{"formula": "N2 W1", "sg": "Fd-3m, no. 227", "case": "valence-band holes", "xc": "r2SCAN with spin–orbit coupling", "remark": "The undoped crystal's own electrons and holes change the coefficient by 10 μV/K or more up to 10¹⁸ per cm³ at 900 K, and the second set's often at heavier doping and lower temperature too. Those values hang on the gap, and on giving electrons and holes the same relaxation time. r2SCAN usually makes a gap too narrow. HSE06 gives these bands a gap of 1.36 eV", "Seebeck coefficient at 600 K (doping 1e+18 per cm³) [μV/K]": 691, "Seebeck coefficient at 600 K (doping 1e+19 per cm³) [μV/K]": 493, "Seebeck coefficient at 600 K (doping 1e+20 per cm³) [μV/K]": 295, "Seebeck coefficient at 600 K (doping 1e+21 per cm³) [μV/K]": 103}
{"formula": "Bi1 Ga1 In2", "sg": "P4/mmm, no. 123", "xc": "r2SCAN+rVV10", "formation energy [eV/atom]": 0.1}
{"formula": "Bi12 Mo1 Sb11 Te36", "sg": "P1, no. 1", "xc": "r2SCAN+rVV10", "largest atomic moment [μB]": 2.09, "lead of parallel spins over the best other order [meV per magnetic atom]": -3}
{"formula": "Ga1 Hf4 Zn3", "sg": "Pmmm, no. 47", "xc": "r2SCAN meta-GGA", "states at the Fermi level per eV per atom of its element (Hf 5d)": 0.85, "states at the Fermi level per eV per atom of its element (Zn 3d)": 0.011, "states at the Fermi level per eV per atom of its element (Ga 4s)": 0.008, "states at the Fermi level per eV per atom of its element (Ga 4p)": 0.18}
{"formula": "Hf4 Pt1 S10", "sg": "C2/m, no. 12", "case": "two-dimensional crystal, 1L", "xc": "N12-SX", "surface ionization energy [eV]": 6.8}
{"formula": "Ag1 Al2 Sr1", "sg": "Cmcm, no. 63", "xc": "r2SCAN meta-GGA", "colour CIELAB (L*)": 76, "colour CIELAB (a*)": -3, "colour CIELAB (b*)": -2, "colour CIELAB (C*)": 3}
{"formula": "Sc1 Y2 Zn1", "sg": "P4mm, no. 99", "xc": "PET-OMat-S (machine-learned potential)", "shear modulus (Hill average) [GPa]": 27.86, "Young's modulus (Hill average) [GPa]": 69.97, "elastic constant C11 [GPa]": 77.34, "elastic constant C12 [GPa]": 35.23, "elastic constant C13 [GPa]": 33.30, "elastic constant C33 [GPa]": 71.78}
{"formula": "(001)-oriented Al1 Ru2 Sc1 surface", "sg": "P4/mmm, no. 123", "case": "top layer a half layer of Ru, then ScAl", "xc": "r2SCAN meta-GGA", "work function [eV]": 4.2}
{"formula": "NaCl-type SnSe", "case": "Sn-119 Moessbauer spectrometry", "xc": "r2SCAN+rVV10", "isomer shift against CaSnO3 or SnO2 (Sn) [mm/s]": 3.68, "quadrupole splitting (Sn) [mm/s]": 0.00}
{"formula": "Ba2CuFe2F14", "sg": "C2/c", "xc": "HSE06 hybrid DFT", "sizes of the largest moments within atomic spheres (Fe) [μB]": 3.66, "sizes of the largest moments within atomic spheres (Cu) [μB]": 1.24, "sizes of the largest moments within atomic spheres (F) [μB]": 0.14}
{"formula": "In1 Mo1 O4", "sg": "I41md, no. 109", "xc": "r2SCAN meta-GGA", "density of states within about 0.4 eV of the Fermi level [states/eV per atom]": 0.279, "spin polarisation near the Fermi level [%]": 92.94, "highest zone-centre vibration of the computed cell [cm⁻¹]": 732.0, "largest spin moment on one atom [μB]": 0.653}
{"formula": "Ir1 Se4 V1", "sg": "Cm, no. 8", "xc": "r2SCAN+rVV10", "states at the Fermi level [per eV per atom]": 0.065}
{"formula": "F8 Mg1 Sr1 Zn2", "sg": "Cmmm, no. 65", "xc": "r2SCAN meta-GGA", "field gradient Vzz (Sr) [×10²¹ V/m²]": 8.23, "field gradient's asymmetry (Sr)": 0.24, "quadrupole coupling size (Sr) [MHz]": 60.7, "highest NQR line (Sr) [MHz]": 10.1, "field gradient Vzz (Mg) [×10²¹ V/m²]": 0.97, "field gradient's asymmetry (Mg)": 0.51}
{"formula": "Ag1 Ca1 P1", "sg": "P-62m, no. 189", "xc": "r2SCAN with spin–orbit coupling", "remark": "The undoped crystal's own electrons and holes change the coefficient by 10 μV/K or more up to 10¹⁸ per cm³ at 300 K, up to 10¹⁹ at 600 K and up to 10¹⁹ at 900 K, and the second set's often at heavier doping and lower temperature too. Those values hang on the gap, and on giving electrons and holes the same relaxation time. r2SCAN usually makes a gap too narrow. HSE06 gives these bands a gap of 0.18 eV", "undoped Seebeck coefficient (a, 300 K) [μV/K]": -13, "undoped Seebeck coefficient (a, 600 K) [μV/K]": -40, "undoped Seebeck coefficient (a, 900 K) [μV/K]": -50, "undoped Seebeck coefficient (c, 300 K) [μV/K]": 26, "undoped Seebeck coefficient (c, 600 K) [μV/K]": 45, "undoped Seebeck coefficient (c, 900 K) [μV/K]": 56}
{"formula": "orthorhombic CaH2", "case": "600 K", "xc": "r2SCAN meta-GGA", "frequency below which heat is carried (50%) [cm-1]": 117, "frequency below which heat is carried (90%) [cm-1]": 219}
{"formula": "In5AlAs4Sb2", "sg": "Pmm2", "case": "+1.8% shear strain between [010] and [100]", "xc": "HSE06 hybrid DFT", "calculated band gap [eV]": 0.3}